Computed values

compound; space group; method; result; expt.
Fe7Si; #139; DFT (r2SCAN); "G 73.5 GPa; E 193 GPa; Poisson's ratio 0.31; mass density 7.55 g/cm3; bulk modulus B 173 GPa; universal anisotropy index A^U 1.9"; Fe7Si (phase not stated): density = 7.49 g/cm³ (initial density of shock-wave samples)
Cd2PCl; P-4m2; r2SCAN+rVV10; "G 14 GPa; E 37 GPa"; -
LiY2NCl2; #164; r2SCAN+D4; "G 46 GPa; E 112 GPa"; -
Mg2ZnWN4; I-42m; DFT (r2SCAN); "G 66.2 GPa; E 172 GPa; Poisson's ratio 0.30; mass density 5.82 g/cm3; bulk modulus B 141 GPa; universal anisotropy index A^U 0.62"; -
Cu2FeScO4; P-3m1; r2SCAN+U; "G 49.6 GPa; E 134 GPa; Poisson's ratio 0.35; mass density 5.01 g/cm3; bulk modulus B 145 GPa; universal anisotropy index A^U 2.8"; -
Ti4Ir5Ga; P4/mmm; DFT (r2SCAN); "G 97.4 GPa; E 258 GPa; Poisson's ratio 0.32; mass density 13.8 g/cm3; bulk modulus B 245 GPa; universal anisotropy index A^U 0.26"; -
Pd6Sn2P; #189; DFT (r2SCAN); "G 45.5 GPa; E 125 GPa; Poisson's ratio 0.37; mass density 10.4 g/cm3; bulk modulus B 155 GPa; universal anisotropy index A^U 0.94"; -
TiNbTe4; P2/m; r2SCAN+rVV10; "G 22.8 GPa; E 55.6 GPa; Poisson's ratio 0.22; mass density 6.62 g/cm3; bulk modulus B 29.0 GPa; universal anisotropy index A^U 1.5"; -
Sc10RuRhPd6CuHg; #99; DFT (r2SCAN); "G 39 GPa; E 105 GPa"; -
PaTa6Cl18; #148; r2SCAN+rVV10; "G 15.4 GPa; E 36.7 GPa; Poisson's ratio 0.19; mass density 5.11 g/cm3; bulk modulus B 19.7 GPa; universal anisotropy index A^U 1.0"; -
Zr2ZnAl3; #166; DFT (r2SCAN); "G 102 GPa; E 239 GPa; Poisson's ratio 0.17; mass density 5.27 g/cm3; bulk modulus B 121 GPa; universal anisotropy index A^U 0.02"; -
Ir2NiSi; I4/mcm; DFT (r2SCAN); "G 108 GPa; E 286 GPa; Poisson's ratio 0.33; mass density 15.1 g/cm3; bulk modulus B 276 GPa; universal anisotropy index A^U 0.40"; -